First-principles data

We ran PBEsol on the (001) facet of lithium iron dioxide (No. 141) (4.1 Å thick film) and found that its density of states within about 0.2 eV of the Fermi energy is 0.302 states/eV per atom, its spin polarization near the Fermi level is -28.27 % and its largest atomic spin magnetic moment is 3.321 μ_B. We ran PBEsol on B2 MgRh and found that its density of states within about 0.2 eV of the Fermi energy is 0.622 states/eV per atom, its average Fermi velocity is 6.001 10⁵ m/s, its direction-averaged ωp is 6.992 eV and its ⟨ρλ⟩ (orientational average) is 7.743 10⁻¹⁶ Ω m². We ran PBE on L12 Ni3Ge (at a pressure of 4 GPa) (remark: doubtful) and found that its density of states within about 0.2 eV of the Fermi energy is 0.468 states/eV per atom. We ran PBEsol on W7Nb intermetallic (No. 200) (remark: doubtful) and found that its density of states within about 0.2 eV of the Fermi energy is 0.510 states/eV per atom. We ran PBE on L11 PtCu (at a pressure of 10 GPa) (remark: doubtful) and found that its density of states within about 0.2 eV of the Fermi energy is 0.395 states/eV per atom and its unscreened plasma frequency along c is 5.146 eV. We ran vdW-DF2 on NaTl-type LiGa ((001) biaxial strain, ε∥ = -3%, ε⊥ = 0) (remark: doubtful) and found that its density of states within about 0.2 eV of the Fermi energy is 0.158 states/eV per atom. We ran r2SCAN on TiW3 (Cmmm) and found that its density of states within about 0.2 eV of the Fermi energy is 0.704 states/eV per atom, its average Fermi velocity is 4.911 10⁵ m/s, its direction-averaged ωp is 6.305 eV and its ⟨ρλ⟩ (orientational average) is 8.249 10⁻¹⁶ Ω m². We ran PBE on Ni4MnFe3 intermetallic (No. 139) (remark: doubtful) and found that its density of states within about 0.2 eV of the Fermi energy is 0.884 states/eV per atom and its spin polarization near the Fermi level is -41.77 %. We ran PBE on Ti3Pt intermetallic (No. 223) and found that its density of states within about 0.2 eV of the Fermi energy is 1.193 states/eV per atom. We ran WC on NiRu intermetallic (No. 123) and found that its density of states within about 0.2 eV of the Fermi energy is 1.290 states/eV per atom and its average Fermi velocity is 3.948 10⁵ m/s. When a nanosheet of Ge2P2Te is calculated with PBE+D3, the density of states within about 0.2 eV of the Fermi energy is 0.371 states/eV per atom. We ran PBEsol on alpha-ditantalum carbide (No. 164) ((0001) biaxial strain, ε∥ = -3.6%, ε⊥ = 0) and found that its density of states within about 0.2 eV of the Fermi energy is 0.226 states/eV per atom, its direction-averaged ωp is 3.771 eV, its bare in-plane plasma frequency ωp,ab is 3.749 eV, its unscreened plasma frequency along c is 3.814 eV, its ⟨ρλ⟩ (orientational average) is 21.91 10⁻¹⁶ Ω m² and its basal-plane ρλ is 21.97 10⁻¹⁶ Ω m². When Ti2Ga intermetallic (No. 194) is calculated with r2SCAN, the density of states within about 0.2 eV of the Fermi energy is 1.068 states/eV per atom. When Mo3Ag intermetallic (No. 65) is calculated with r2SCAN, the density of states within about 0.2 eV of the Fermi energy is 0.628 states/eV per atom, the average Fermi velocity is 6.012 10⁵ m/s, the modulus of rigidity (Hill average) is 60.07 GPa, the E_Hill is 164.5 GPa, the direction-averaged ωp is 6.561 eV and the ⟨ρλ⟩ (orientational average) is 8.128 10⁻¹⁶ Ω m². When the (101) facet of NiIn2 intermetallic (No. 140) (4.2 Å thick film) is calculated with PBE (remark: doubtful), the density of states within about 0.2 eV of the Fermi energy is 0.833 states/eV per atom. We ran rev-vdW-DF2 on TiCd intermetallic (No. 129) (under biaxial strain of +2% in the (001) plane) and found that its density of states within about 0.2 eV of the Fermi energy is 0.742 states/eV per atom, its average Fermi velocity is 3.100 10⁵ m/s and its average in-plane stress (tensile positive) is 2.399 GPa. We ran PBEsol on the hafnium vanadium niobium nitride HfV2NbN4 (No. 187) and found that its density of states within about 0.2 eV of the Fermi energy is 0.267 states/eV per atom, its modulus of rigidity (Hill average) is 185.4 GPa, its E_Hill is 465.5 GPa, its C11 is 571.2 GPa, its C12 is 180.1 GPa and its C13 is 172.4 GPa. When kotulskite (palladium monotelluride) (under biaxial strain of -0.75% in the (0001) plane) is calculated with RPBE+SOC, the density of states within about 0.2 eV of the Fermi energy is 0.502 states/eV per atom and the average Fermi velocity is 5.481 10⁵ m/s. We ran LDA on In (I4/mmm) (at 4 GPa) and found that its density of states within about 0.2 eV of the Fermi energy is 0.416 states/eV per atom and its average Fermi velocity is 16.24 10⁵ m/s. When β-elemental tin (No. 141) (under biaxial strain of +0.8% in the (001) plane) is calculated with r2SCAN, the density of states within about 0.2 eV of the Fermi energy is 0.450 states/eV per atom, the average Fermi velocity is 13.37 10⁵ m/s, the direction-averaged ωp is 9.032 eV, the bare in-plane plasma frequency ωp,ab is 9.285 eV, the unscreened plasma frequency along c is 8.503 eV and the ⟨ρλ⟩ (orientational average) is 8.673 10⁻¹⁶ Ω m². We ran r2SCAN on CuAl intermetallic (No. 156) and found that its density of states within about 0.2 eV of the Fermi energy is 0.270 states/eV per atom, its average Fermi velocity is 8.115 10⁵ m/s, its direction-averaged ωp is 6.801 eV, its bare in-plane plasma frequency ωp,ab is 6.824 eV, its unscreened plasma frequency along c is 6.757 eV and its ⟨ρλ⟩ (orientational average) is 10.82 10⁻¹⁶ Ω m². We ran r2SCAN on the titanium niobium molybdenum carbide TiNbMoC2 (No. 160) and found that its density of states within about 0.2 eV of the Fermi energy is 0.324 states/eV per atom, its modulus of rigidity (Hill average) is 139.9 GPa, its E_Hill is 351.5 GPa, its C11 is 469.1 GPa, its C12 is 100.5 GPa and its C13 is 144.0 GPa. We ran LDA+SOC on L12 LaPd3 (Pm-3m) and found that its density of states within about 0.2 eV of the Fermi energy is 0.236 states/eV per atom and its average Fermi velocity is 7.497 10⁵ m/s. We ran PBEsol on W7Mo intermetallic (No. 200) (remark: doubtful) and found that its density of states within about 0.2 eV of the Fermi energy is 0.326 states/eV per atom. We ran LDA on AlAg (P4/nmm) and found that its density of states within about 0.2 eV of the Fermi energy is 0.381 states/eV per atom and its average Fermi velocity is 8.858 10⁵ m/s. We ran PBE on ZrHfN2 (P-6m2) and found that its density of states within about 0.2 eV of the Fermi energy is 0.259 states/eV per atom, its modulus of rigidity (Hill average) is 150.8 GPa, its E_Hill is 377.5 GPa, its C11 is 495.7 GPa, its C12 is 145.3 GPa and its C13 is 117.3 GPa. When NbIr (P4/mmm) is calculated with PBE, the density of states within about 0.2 eV of the Fermi energy is 0.794 states/eV per atom, the average Fermi velocity is 6.337 10⁵ m/s, the direction-averaged ωp is 7.931 eV, the bare in-plane plasma frequency ωp,ab is 7.977 eV, the unscreened plasma frequency along c is 7.839 eV and the ⟨ρλ⟩ (orientational average) is 5.733 10⁻¹⁶ Ω m². When 3R-CaSi2 (R-3m) (-2.4% uniaxial strain along [11-20]) is calculated with PBE, the density of states within about 0.2 eV of the Fermi energy is 0.230 states/eV per atom, the average Fermi velocity is 4.091 10⁵ m/s, the direction-averaged ωp is 2.452 eV and the ⟨ρλ⟩ (orientational average) is 40.15 10⁻¹⁶ Ω m². When CuAl2-type CuIn2 is calculated with PBEsol, the density of states within about 0.2 eV of the Fermi energy is 0.362 states/eV per atom, the direction-averaged ωp is 9.013 eV, the bare in-plane plasma frequency ωp,ab is 8.905 eV, the unscreened plasma frequency along c is 9.226 eV, the ⟨ρλ⟩ (orientational average) is 8.135 10⁻¹⁶ Ω m² and the basal-plane ρλ is 8.518 10⁻¹⁶ Ω m². When B19 MoIr (Pmma) is calculated with PBE (remark: doubtful: the average over energy may be far from the value at the Fermi level itself, and can even change the other way), the density of states within about 0.2 eV of the Fermi energy is 0.701 states/eV per atom. When HfTiB2 (P4/mmm) (on the lattice of HfTiC2) is calculated with r2SCAN, the density of states within about 0.2 eV of the Fermi energy is 0.482 states/eV per atom, the average Fermi velocity is 7.061 10⁵ m/s, the direction-averaged ωp is 7.647 eV, the bare in-plane plasma frequency ωp,ab is 7.589 eV, the unscreened plasma frequency along c is 7.761 eV and the ⟨ρλ⟩ (orientational average) is 6.191 10⁻¹⁶ Ω m². We ran PBE on Zr3C (P6322) and found that its density of states within about 0.2 eV of the Fermi energy is 0.970 states/eV per atom.